DFT results

## Ir2PtGe4 (iridium platinum germanide) (C2/m)
r2SCAN results
unscreened plasma frequency: 3.89 eV
√⟨v_F²⟩: 6.29 ×10⁵ m/s
resistivity–mean free path product (ρλ): 22.1 ×10⁻¹⁶ Ω m²
minimum unscreened plasma frequency: 2.55 eV
largest principal value of ω_p: 5.43 eV
resistivity scaling figure of merit ρλ for the best axis: 11.8 ×10⁻¹⁶ Ω m²

## Gd2AsCl2 (P-3m1)
r2SCAN+rVV10 results
unscreened plasma frequency: 3.18 eV
√⟨v_F²⟩: 5.78 ×10⁵ m/s
resistivity–mean free path product (ρλ): 28.4 ×10⁻¹⁶ Ω m²
minimum unscreened plasma frequency: 0.36 eV
largest principal value of ω_p: 3.89 eV
resistivity scaling figure of merit ρλ for the best axis: 19.0 ×10⁻¹⁶ Ω m²

## Li2AgNpS4 (lithium silver neptunium sulfide) (P2/m)
r2SCAN results
unscreened plasma frequency: 1.28 eV
√⟨v_F²⟩: 2.33 ×10⁵ m/s
resistivity–mean free path product (ρλ): 76.5 ×10⁻¹⁶ Ω m²
minimum unscreened plasma frequency: 1.10 eV
largest principal value of ω_p: 1.54 eV
resistivity scaling figure of merit ρλ for the best axis: 60.5 ×10⁻¹⁶ Ω m²

## K4Pu3HfTe8 (R-3m)
r2SCAN+rVV10 results
unscreened plasma frequency: 0.35 eV
√⟨v_F²⟩: 0.55 ×10⁵ m/s
resistivity–mean free path product (ρλ): 261 ×10⁻¹⁶ Ω m²
minimum unscreened plasma frequency: 0.16 eV
largest principal value of ω_p: 0.41 eV
resistivity scaling figure of merit ρλ for the best axis: 186 ×10⁻¹⁶ Ω m²

## La-In compound LaIn4 (Imma)
r2SCAN results
unscreened plasma frequency: 3.84 eV
√⟨v_F²⟩: 5.77 ×10⁵ m/s
resistivity–mean free path product (ρλ): 21.1 ×10⁻¹⁶ Ω m²
minimum unscreened plasma frequency: 3.55 eV
largest principal value of ω_p: 4.30 eV
resistivity scaling figure of merit ρλ for the best axis: 17.4 ×10⁻¹⁶ Ω m²

## YScGe (P-62m)
r2SCAN results
unscreened plasma frequency: 1.84 eV
√⟨v_F²⟩: 2.89 ×10⁵ m/s
resistivity–mean free path product (ρλ): 46.2 ×10⁻¹⁶ Ω m²
minimum unscreened plasma frequency: 1.36 eV
largest principal value of ω_p: 2.53 eV
resistivity scaling figure of merit ρλ for the best axis: 24.8 ×10⁻¹⁶ Ω m²

## Rh12GaB6 (Im-3)
r2SCAN results
unscreened plasma frequency: 2.74 eV
√⟨v_F²⟩: 2.24 ×10⁵ m/s
resistivity–mean free path product (ρλ): 16.5 ×10⁻¹⁶ Ω m²
spin polarization of the current: 19 %

## SrPdCuGa (R3m)
r2SCAN results
unscreened plasma frequency: 6.06 eV
√⟨v_F²⟩: 8.11 ×10⁵ m/s
resistivity–mean free path product (ρλ): 11.9 ×10⁻¹⁶ Ω m²
minimum unscreened plasma frequency: 2.94 eV
largest principal value of ω_p: 7.13 eV
resistivity scaling figure of merit ρλ for the best axis: 8.84 ×10⁻¹⁶ Ω m²